Computed values

crystal	symmetry	system	functional	result
RbLiPdF₆	P312	-	PBEsol+DMFT	largest lasting magnetic moment of any d shell in the paramagnetic regime 0.011 Bohr magnetons; largest instantaneous d-shell magnetic moment 1.002 Bohr magnetons
CrV₂S₄	P1̄	point defect Zr(V), on 1 of 8 sublattice sites	PBEsol+DMFT	largest lasting magnetic moment of any d shell in the paramagnetic regime 2.871 Bohr magnetons; largest instantaneous d-shell magnetic moment 3.190 Bohr magnetons
SnMoS₄	-	two-dimensional structure, biaxial in-plane strain ε = +3.2%	PBEsol+DMFT	largest lasting magnetic moment of any d shell in the paramagnetic regime 0.078 Bohr magnetons; largest instantaneous d-shell magnetic moment 1.773 Bohr magnetons
thortveitite-type Sc₂Ge₂O₇	-	point defect Ni(Ge), on 1 of 8 sublattice sites	PBEsol+DMFT	largest lasting magnetic moment of any d shell in the paramagnetic regime 1.704 Bohr magnetons; largest instantaneous d-shell magnetic moment 1.978 Bohr magnetons
V₄CoAg	P4/mmm	using the Ti₄CoAg cell parameters	PBEsol+DMFT	largest lasting magnetic moment of any d shell in the paramagnetic regime 1.223 Bohr magnetons; largest instantaneous d-shell magnetic moment 2.304 Bohr magnetons; quasiparticle mass renormalization 2.050
MoPt₃Ni₃	P6₃/m	point defect Vac(Mo)⁰, 28 atoms per supercell	PBEsol+DMFT	largest lasting magnetic moment of any d shell in the paramagnetic regime 0.254 Bohr magnetons; largest instantaneous d-shell magnetic moment 1.807 Bohr magnetons
YNb₂B₆	P6/mmm	-	PBEsol+DMFT	largest lasting magnetic moment of any d shell in the paramagnetic regime 0.000 Bohr magnetons; largest instantaneous d-shell magnetic moment 1.677 Bohr magnetons; quasiparticle mass renormalization 1.059
V₄FeTe₄	I4/m	-	PBEsol+DMFT	largest lasting magnetic moment of any d shell in the paramagnetic regime 1.871 Bohr magnetons; largest instantaneous d-shell magnetic moment 2.282 Bohr magnetons
Rb₂MnBr₄	Fmmm	uniaxial ε_[001] = +2%, ε_⊥ = 0	PBEsol+DMFT	largest lasting magnetic moment of any d shell in the paramagnetic regime 4.857 Bohr magnetons; largest instantaneous d-shell magnetic moment 4.871 Bohr magnetons
Co₃PdNi₄	C2/m	-1% biaxial strain parallel to (100)	PBEsol+DMFT	largest lasting magnetic moment of any d shell in the paramagnetic regime 1.248 Bohr magnetons; largest instantaneous d-shell magnetic moment 1.746 Bohr magnetons; quasiparticle mass renormalization 2.647
Ta₂Ag₉Ni	I4/mmm	ordering with I4/mmm symmetry, 67% of pairs unlike	PBEsol+DMFT	largest lasting magnetic moment of any d shell in the paramagnetic regime 0.551 Bohr magnetons; largest instantaneous d-shell magnetic moment 1.021 Bohr magnetons; quasiparticle mass renormalization 1.101
MoIr	P4/mmm	-	PBEsol+DMFT	largest lasting magnetic moment of any d shell in the paramagnetic regime 0.020 Bohr magnetons; largest instantaneous d-shell magnetic moment 1.754 Bohr magnetons; quasiparticle mass renormalization 1.070
Ba₃NbO₅	Immm	-	PBEsol+DMFT	largest lasting magnetic moment of any d shell in the paramagnetic regime 0.410 Bohr magnetons; largest instantaneous d-shell magnetic moment 1.440 Bohr magnetons; quasiparticle mass renormalization 1.396
K₂FeF₅	P4/mmm	-	PBEsol+DMFT	largest lasting magnetic moment of any d shell in the paramagnetic regime 4.789 Bohr magnetons; largest instantaneous d-shell magnetic moment 4.809 Bohr magnetons
Au5Ni	P4/mmm	-	PBEsol+DMFT	largest lasting magnetic moment of any d shell in the paramagnetic regime 0.358 Bohr magnetons; largest instantaneous d-shell magnetic moment 1.000 Bohr magnetons; quasiparticle mass renormalization 1.704
TaTiCo₆	Pmm2	+1% biaxial strain parallel to (001)	PBEsol+DMFT	largest lasting magnetic moment of any d shell in the paramagnetic regime 0.336 Bohr magnetons; largest instantaneous d-shell magnetic moment 1.616 Bohr magnetons; quasiparticle mass renormalization 1.576